DFT results

## monoclinic Br₂Cu₃F₆Ti [C2/m, no. 12]
r2SCAN+U results
volume of the unit cell: 439.4 Å³
number of atoms in the cell: 24
volume per atom: 18.31 Å³

## orthorhombic La₆SiSn₂ [Amm2, no. 38]
r2SCAN results
unit-cell volume: 579.6 Å³
number of formula units Z: 2

## orthorhombic ordered In₀.₂₅Al₀.₇₅ [Cmmm, no. 65]
PET-OMat-S (machine-learned potential) results
cell volume V (8 atoms): 154.5 Å³

## tetragonal AgGa₂ [P4/mmm, no. 123]
PET-MAD-S 1.6 (machine-learned potential) results
volume of the conventional unit cell (3 atoms): 53.70 Å³